Ga$_{4}$Mg$_{2}$Sr$_{3}$ (C2/m) | r²SCAN | states at the Fermi level per eV per atom of its element (Sr 4d) 0.49 | states at the Fermi level per eV per atom of its element (Ga 4s) 0.025 | states at the Fermi level per eV per atom of its element (Ga 4p) 0.59
ordered CoAs$_{0.5}$P$_{0.5}$ (P2$_{1}$/m) | r²SCAN | states at the Fermi level per eV per atom of its element (Co 3d) 0.40 | states at the Fermi level per eV per atom of its element (As 4s) 0.036 | states at the Fermi level per eV per atom of its element (As 4p) 0.18 | states at the Fermi level per eV per atom of its element (P 3p) 0.15
RuZr$_{3}$Sc$_{3}$Te$_{2}$ (P$\bar{6}$2m) | r²SCAN | states at the Fermi level per eV per atom of its element (Sc 3d) 0.51 | states at the Fermi level per eV per atom of its element (Zr 4d) 0.51 | states at the Fermi level per eV per atom of its element (Ru 4d) 0.34 | states at the Fermi level per eV per atom of its element (Te 5s) 0.006 | states at the Fermi level per eV per atom of its element (Te 5p) 0.025
Cr$_{3}$MnTl$_{3}$Se$_{8}$ (R$\bar{3}$m) | r²SCAN | states at the Fermi level per eV per atom of its element (Tl 6s) 0.043 | states at the Fermi level per eV per atom of its element (Tl 6p) 0.046 | states at the Fermi level per eV per atom of its element (Mn 3d) 0.28 | states at the Fermi level per eV per atom of its element (Cr 3d) 0.048 | states at the Fermi level per eV per atom of its element (Se 4p) 0.17